## β-MoB2
r2SCAN results
lowest Γ-point phonon frequency excluding acoustic modes (imaginary reported as negative): 192.7 cm-1

## KVO2(SeO4)·H2O (P2_1/c)
r2SCAN results
G: 19.1 GPa
Young's modulus (Y): 49.2 GPa
Poisson's coefficient ν: 0.29
theoretical density: 3.16 g/cm³
modulus of hydrostatic compression: 37.4 GPa
A_U: 0.81

## Bi2Si3O9 (P6_3/m)
r2SCAN results
calculated bandgap energy: 4.3 eV

## Ba2InGaO5 (Imma), (110) surface, ending in half a plane of InO over Ba, from the bulk band edges
HSE06 results
E_vac − E_VBM: 4.7 eV

## BiAg2AsTe4 (P2/m)
r²SCAN+rVV10 results
free-carrier plasma energy without interband screening: 2.09 eV
lowest of the three principal unscreened plasma energies: 2.00 eV
lowest plasmon frequency: 15.74 eV
quasi-static Q_LSPR (−ε_1/ε_2) at 633 nm: 0.12
solar absorptance of an opaque sample: 31 %
luminous transmittance of a 10 nm thick film: 6 %

## (10-11) Sr2CN2F2 surface (P-3m1)
band alignment in G0W0 (on r²SCAN's bands) results
surface ionisation potential of the most stable crystal face from one-shot GW: 6.80 eV
depth of the G0W0 conduction band minimum below the vacuum level at the most stable surface: 0.38 eV

## GaAuTi (P6_3/mmc)
r2SCAN results
formation enthalpy: -0.5 eV per atom

## Co2CrNb (P4/mmm)
r2SCAN results
volume: 13 A^3/atom

## Cu2MgSiTe4 (I-42m), neutral Te vacancy, Te-rich
r²SCAN+rVV10 results
formation enthalpy: 2.6 eV

## BeZnSe2 (P3m1), evaluated at temperature T = 300 K
r2SCAN results
phonon frequency below which 50% of the heat is carried: 57 cm-1
phonon frequency below which 90% of the heat is carried: 128 cm-1

## TlRhTiMg (F-43m)
PBEsol results
elastic stiffness constant C44: 46.40 GPa
polycrystalline Poisson's ratio ν (Hill average): 0.428

## Ba3Ta2O7 (I4/mmm)
r2SCAN results
theoretical density: 8.15 g/cm³
cohesive energy: 6.58 eV per atom
electronic density of states at the Fermi level N(E_F): 0.23 per eV per atom